First-principles data

At the DFT-r2SCAN level, orthorhombic Ir3RhRu2Zr2 (Fmmm) shows a unit cell volume of 492.7 Å³ and a number of formula units Z of 4.
According to DFT-PBEsol, tetragonal Fr2LiNaSe2 (P-4m2) has a cell volume V of 189.4 Å³, a number of formula units Z of 1 and a volume per atom of 31.57 Å³.
At the DFT-PBEsol level, cubic ordered Mg0.5Cd0.5 (Pm-3m) shows a unit-cell volume of 41.18 Å³, a number of atoms in the cell of 2 and a volume per atom of 20.59 Å³.
According to optB88-vdW, AuIn4AlTe8 (P-42m) has a unit cell volume (Z = 1) of 500.2 Å³ and a volume per atom of 35.73 Å³.
At the DFT-PBE level, tetragonal Al3AsP2 (I-4m2) shows a volume of the conventional unit cell (Z = 2) of 260.5 Å³ and a volume per atom of 21.71 Å³.
According to DFT-r2SCAN, rhombohedral Pd4Zn3Zr (R-3m) has a unit cell volume (hexagonal axes, 24 atoms) of 363.1 Å³.
According to DFT-PBEsol, tetragonal CoMnTi6 (I4/mmm) has a cell volume V (16 atoms) of 232.1 Å³.
According to SevenNet-0 (machine-learned potential), cubic Al2NiPt (Fm-3m) has a cell volume of 214.4 Å³, a number of formula units Z of 4 and a volume per atom of 13.40 Å³.
At the DFT-PBEsol level, orthorhombic Al6As5P (C222) shows a unit cell volume (24 atoms) of 538.1 Å³.
At the DFT-r2SCAN level, hexagonal B6Mg2Mo (P6/mmm) shows a cell volume (Z = 1) of 81.18 Å³.
At the MACE-MPA-0 (machine-learned potential) level, tetragonal HfO4Sn (P-4m2) shows a volume of the conventional unit cell of 69.03 Å³, a number of atoms in the cell of 6 and a volume per atom of 11.50 Å³.
At the DFT (LDA) level, cubic MoNb (Pm-3m) shows a unit-cell volume (Z = 1) of 32.00 Å³.
At the PET-OMat-S (machine-learned potential) level, tetragonal CdCsLiS2 (I-4m2) shows a unit cell volume (Z = 2) of 266.6 Å³.
According to DFT-PBEsol, monoclinic ordered In0.25Al0.75As (Pc) has a cell volume V (16 atoms) of 385.8 Å³.
At the DFT-r2SCAN level, stannite-type Cu2S4SiZn shows a conventional cell volume (16 atoms) of 286.2 Å³ and a volume per atom of 17.89 Å³.
At the PBE+D3(BJ) level, rhombohedral CdO6Sn2Zn (R3) shows a cell volume (hexagonal axes, 30 atoms) of 378.3 Å³.